TlBi2ReO8 (C2/m, monoclinic) by DFT (r2SCAN) → total spin moment 0.00 μB/formula unit
SnB2O3F2 (P31m) by DFT (r2SCAN) → magnetic moment 0.00 μB per formula unit